We ran HSE06 on B on Ge's site next to B on Ge's site in zinc-blende SiGe [F-43m] (an ordered alloy) and found that its pairing energy (isolated defects minus complex) for B_Ge (q = -1) + B_Ge (q = -1) -> (B_Ge–B_Ge) (q = -2) is -0.45 eV. When F on N's site next to O on N's site in wurtzite GaN [P63mc] is calculated with HSE06, the pairing energy (isolated defects minus complex) for F_N (q = +2) + O_N (q = +1) -> (F_N–O_N) (q = +3) is -0.88 eV and the pairing energy (isolated defects minus complex) for F_N (q = 0) + O_N (q = +1) -> (F_N–O_N) (q = +1) is 0.41 eV. We ran PBE0 on a complex of a F-on-O substitution and an O-site vacancy (F_O–V_O) in alpha-alumina (remark: F_O–v_O(-2) has rearranged away from the named sites) and found that its pairing energy (isolated defects minus complex) for F_O (q = -1) + V_O (q = -1) -> (F_O–V_O) (q = -2) is 1.29 eV. We ran HSE06 on Te on As's site next to Zn on Ga's site in CuAu-I ordered InGaAs2 [P-4m2] (an ordered alloy) and found that its pairing energy (isolated defects minus complex) for Fermi energy at the valence band edge is 0.44 eV, its pairing energy (isolated defects minus complex) for Fermi energy at mid-gap is 0.44 eV, its pairing energy (isolated defects minus complex) for Fermi energy at the conduction band edge is 0.44 eV and its pairing energy (isolated defects minus complex) for neutral defects is 1.06 eV. When a complex of a Ba-on-Hf substitution and a Sn-on-Hf substitution (Ba_Hf–Sn_Hf) in baddeleyite-type hafnium oxide is calculated with r²SCAN (remark: the host may rearrange around Ba_Hf–Sn_Hf(+1); a lower state of Ba_Hf–Sn_Hf(+1) may be missing; the host may rearrange around Ba_Hf(+1); a lower state of Ba_Hf(+1) may be missing), the pairing energy (isolated defects minus complex) for Ba_Hf (q = +1) + Sn_Hf (q = 0) -> (Ba_Hf–Sn_Hf) (q = +1) is 0.56 eV. We ran HSE06 on O on P's site next to a vacancy of P in zinc-blende GaP [F-43m] (remark: the host may rearrange around O_P–v_P(0); O_P–v_P can rearrange into a lower defect; v_P can rearrange into a lower defect) and found that its pairing energy (isolated defects minus complex) for Fermi energy at mid-gap is 1.12 eV and its pairing energy (isolated defects minus complex) for neutral defects is 1.58 eV. When a complex of a P-on-Si substitution and a N-site vacancy (P_Si–V_N) in beta-silicon nitride is calculated with PBE0 (remark: P_Si–v_N can rearrange into a lower defect), the pairing energy (isolated defects minus complex) for P_Si (q = +1) + V_N (q = +1) -> (P_Si–V_N) (q = +2) is 0.00 eV and the pairing energy (isolated defects minus complex) for P_Si (q = +1) + V_N (q = -1) -> (P_Si–V_N) (q = 0) is 2.38 eV. When a complex of a Hf-on-La substitution and a Si-on-La substitution (Hf_La–Si_La) in A-type lanthanum oxide is calculated with r²SCAN, the pairing energy (isolated defects minus complex) for Hf_La (q = +1) + Si_La (q = +1) -> (Hf_La–Si_La) (q = +2) is 0.41 eV. When a complex of a Mg-on-Ti substitution and a H interstitial (Mg_Ti–Hᵢ) in anatase titanium dioxide is calculated with r²SCAN (remark: the host may rearrange around Mg_Ti–H_i(+1)), the pairing energy (isolated defects minus complex) for Mg_Ti (q = 0) + Hᵢ (q = +1) -> (Mg_Ti–Hᵢ) (q = +1) is 0.29 eV. When C on O's site next to La on Zr's site in monoclinic ZrO2 [P21/c] is calculated with HSE06 (remark: the host may rearrange around C_O–La_Zr(+5); C_O–La_Zr(+5) may not be converged; C_O(+6) may not be converged), the pairing energy (isolated defects minus complex) for C_O (q = +6) + La_Zr (q = -1) -> (C_O–La_Zr) (q = +5) is 1.64 eV. When Ga on Si's site next to interstitial Li in diamond cubic Si [Fd-3m] is calculated with r²SCAN, the pairing energy (isolated defects minus complex) for Ga_Si (q = -1) + Liᵢ (q = +1) -> (Ga_Si–Liᵢ) (q = 0) is 0.57 eV. When a complex of a N-on-Se substitution and a Re-on-W substitution (N_Se–Re_W) in 2H-tungsten diselenide is calculated with HSE06 (remark: the donor level of Re_W is probably too deep), the pairing energy (isolated defects minus complex) for N_Se (q = -1) + Re_W (q = +1) -> (N_Se–Re_W) (q = 0) is 0.33 eV. We ran HSE06 on a complex of a Zr-on-Sc substitution and a Zr-on-Sc substitution (Zr_Sc–Zr_Sc) in C-type scandium oxide and found that its pairing energy (isolated defects minus complex) for Fermi level at the host's own trapped hole's level is -0.27 eV, its pairing energy (isolated defects minus complex) for Fermi energy at mid-gap is -0.27 eV, its pairing energy (isolated defects minus complex) for Fermi energy at the conduction band edge is 0.00 eV and its pairing energy (isolated defects minus complex) for neutral defects is 0.74 eV. We ran HSE06 on a complex of an Al-on-Ga substitution and a Li interstitial (Al_Ga–Liᵢ) in beta-gallium oxide [#12] and found that its pairing energy (isolated defects minus complex) for Fermi level at the host's own trapped hole's level is 0.00 eV, its pairing energy (isolated defects minus complex) for Fermi energy at mid-gap is 0.00 eV, its pairing energy (isolated defects minus complex) for Fermi energy at the conduction band edge is 0.00 eV and its pairing energy (isolated defects minus complex) for neutral defects is 0.00 eV. We ran HSE06 on a vacancy of S next to a vacancy of S in 2H-MoS2 [P63/mmc] and found that its pairing energy (isolated defects minus complex) for Fermi energy at the valence band edge is 0.01 eV, its pairing energy (isolated defects minus complex) for Fermi energy at mid-gap is 0.03 eV and its pairing energy (isolated defects minus complex) for neutral defects is 0.01 eV. We ran HSE06 on a vacancy of Si next to interstitial O in 4H-SiC [P63mc] (remark: v_Si–O_i can rearrange into a lower defect; v_Si can rearrange into a lower defect) and found that its pairing energy (isolated defects minus complex) for V_Si (q = 0) + Oᵢ (q = +1) -> (V_Si–Oᵢ) (q = +1) is 3.67 eV and its pairing energy (isolated defects minus complex) for V_Si (q = -1) + Oᵢ (q = 0) -> (V_Si–Oᵢ) (q = -1) is 2.62 eV. We ran r²SCAN on a complex of an Al-on-B substitution and a Be-on-B substitution (Al_B–Be_B) in h-boron nitride and found that its pairing energy (isolated defects minus complex) for Al_B (q = 0) + Be_B (q = 0) -> (Al_B–Be_B) (q = 0) is 0.46 eV and its pairing energy (isolated defects minus complex) for Al_B (q = 0) + Be_B (q = -1) -> (Al_B–Be_B) (q = -1) is 0.00 eV. We ran r²SCAN on a vacancy of O next to interstitial H in HfSiO4 [I41/amd] and found that its pairing energy (isolated defects minus complex) for V_O (q = +2) + Hᵢ (q = +1) -> (V_O–Hᵢ) (q = +3) is -0.14 eV, its pairing energy (isolated defects minus complex) for V_O (q = 0) + Hᵢ (q = -1) -> (V_O–Hᵢ) (q = -1) is 0.46 eV, its pairing energy (isolated defects minus complex) for V_O (q = -1) + Hᵢ (q = -1) -> (V_O–Hᵢ) (q = -2) is 0.82 eV and its pairing energy (isolated defects minus complex) for V_O (q = -2) + Hᵢ (q = -1) -> (V_O–Hᵢ) (q = -3) is 0.63 eV. We ran HSE06 on a complex of a Be-on-Al substitution and a Sc-on-Al substitution (Be_Al–Sc_Al) in aluminum nitride (AlN) and found that its pairing energy (isolated defects minus complex) for Be_Al (q = 0) + Sc_Al (q = 0) + h⁺ -> (Be_Al–Sc_Al) (q = +1) is 0.14 eV, its pairing energy (isolated defects minus complex) for Be_Al (q = 0) + Sc_Al (q = 0) -> (Be_Al–Sc_Al) (q = 0) is 0.09 eV and its pairing energy (isolated defects minus complex) for Be_Al (q = -1) + Sc_Al (q = 0) -> (Be_Al–Sc_Al) (q = -1) is 0.10 eV. When S on P's site next to Sn on In's site in zinc-blende InP [F-43m] is calculated with HSE06, the pairing energy (isolated defects minus complex) for Fermi energy at the valence band edge is -0.57 eV, the pairing energy (isolated defects minus complex) for Fermi energy at mid-gap is -0.57 eV, the pairing energy (isolated defects minus complex) for Fermi energy at the conduction band edge is -0.08 eV and the pairing energy (isolated defects minus complex) for neutral defects is -0.08 eV. When a complex of a Ge-on-Si substitution and a Hf-on-Si substitution (Ge_Si–Hf_Si) in α-quartz silica [#154] is calculated with HSE06, the pairing energy (isolated defects minus complex) for Ge_Si (q = 0) + Hf_Si (q = 0) -> (Ge_Si–Hf_Si) (q = 0) is -0.06 eV. We ran HSE06 on Ga on In's site next to interstitial H in bixbyite In2O3 [Ia-3] and found that its pairing energy (isolated defects minus complex) for Ga_In (q = 0) + Hᵢ (q = +1) -> (Ga_In–Hᵢ) (q = +1) is 0.24 eV. We ran PBE0 on a complex of a Mg-on-Hf substitution and a Ti-on-Hf substitution (Mg_Hf–Ti_Hf) in HZO (HfZrO₄) [#7] (ordered alloy structure) and found that its pairing energy (isolated defects minus complex) for Mg_Hf (q = -2) + Ti_Hf (q = 0) -> (Mg_Hf–Ti_Hf) (q = -2) is 0.20 eV, its pairing energy (isolated defects minus complex) for Mg_Hf (q = -2) + Ti_Hf (q = -1) -> (Mg_Hf–Ti_Hf) (q = -3) is -0.22 eV and its pairing energy (isolated defects minus complex) for Mg_Hf (q = -2) + Ti_Hf (q = -2) -> (Mg_Hf–Ti_Hf) (q = -4) is -0.52 eV. We ran HSE06 on a vacancy of O next to a vacancy of Sn in alpha-SnO [P4/nmm] and found that its pairing energy (isolated defects minus complex) for Fermi energy at the valence band edge is 1.40 eV, its pairing energy (isolated defects minus complex) for Fermi energy at mid-gap is 1.34 eV and its pairing energy (isolated defects minus complex) for neutral defects is 1.95 eV. We ran HSE06 on a complex of an Al-on-Zn substitution and a N-on-O substitution (Al_Zn–N_O) in zinc oxide (ZnO) (remark: the host may rearrange around N_O(+3)) and found that its pairing energy (isolated defects minus complex) for Fermi energy at the valence band edge is -1.56 eV. We ran HSE06 on a complex of a N-on-O substitution and a Nb-on-Sn substitution (N_O–Nb_Sn) in tetragonal rutile tin dioxide and found that its pairing energy (isolated defects minus complex) for Fermi energy at mid-gap is -0.13 eV, its pairing energy (isolated defects minus complex) for Fermi energy at the conduction band edge is 0.94 eV and its pairing energy (isolated defects minus complex) for neutral defects is 1.29 eV. When Be on C's site next to Sn on C's site in C [Fd-3m] is calculated with HSE06, the pairing energy (isolated defects minus complex) for Fermi energy at the valence band edge is 6.06 eV, the pairing energy (isolated defects minus complex) for Fermi energy at mid-gap is 3.70 eV, the pairing energy (isolated defects minus complex) for Fermi energy at the conduction band edge is -1.15 eV and the pairing energy (isolated defects minus complex) for neutral defects is 5.70 eV. When Ga on As's site next to Ga on As's site in zinc-blende GaAs [F-43m] is calculated with HSE06, the pairing energy (isolated defects minus complex) for Ga_As (q = +1) + Ga_As (q = +1) -> (Ga_As–Ga_As) (q = +2) is 0.61 eV, the pairing energy (isolated defects minus complex) for Ga_As (q = 0) + Ga_As (q = +1) -> (Ga_As–Ga_As) (q = +1) is 0.74 eV, the pairing energy (isolated defects minus complex) for Ga_As (q = 0) + Ga_As (q = 0) -> (Ga_As–Ga_As) (q = 0) is 0.73 eV, the pairing energy (isolated defects minus complex) for Ga_As (q = -1) + Ga_As (q = 0) -> (Ga_As–Ga_As) (q = -1) is 0.82 eV and the pairing energy (isolated defects minus complex) for Ga_As (q = -1) + Ga_As (q = -1) -> (Ga_As–Ga_As) (q = -2) is 0.70 eV. When a complex of a H interstitial and a H interstitial (Hᵢ–Hᵢ) in α-quartz germanium dioxide is calculated with PBE0, the pairing energy (isolated defects minus complex) for Hᵢ (q = +1) + Hᵢ (q = +1) -> (Hᵢ–Hᵢ) (q = +2) is -0.61 eV. When a vacancy of O next to a vacancy of Y in cubic Y2O3 [Ia-3] is calculated with HSE06 (remark: the host may rearrange around v_O–v_Y(+3); the host may rearrange around v_Y(+1)), the pairing energy (isolated defects minus complex) for V_O (q = +2) + V_Y (q = +1) -> (V_O–V_Y) (q = +3) is 1.16 eV. We ran PBE0 on Li on Zn's site next to a vacancy of Ga in InGaZnO4 [P2/m] (an ordered alloy) (remark: the host may rearrange around Li_Zn–v_Ga(+1); Li_Zn–v_Ga can rearrange into a lower defect; the host may rearrange around v_Ga(0); v_Ga can rearrange into a lower defect) and found that its pairing energy (isolated defects minus complex) for Li_Zn (q = +1) + V_Ga (q = 0) -> (Li_Zn–V_Ga) (q = +1) is 2.19 eV. When a complex of a N-on-O substitution and an O-site vacancy (N_O–V_O) in magnesium oxide (MgO) is calculated with PBE0 (remark: N_O–v_O(+5) may not be converged), the pairing energy (isolated defects minus complex) for N_O (q = +3) + V_O (q = +2) -> (N_O–V_O) (q = +5) is -1.02 eV.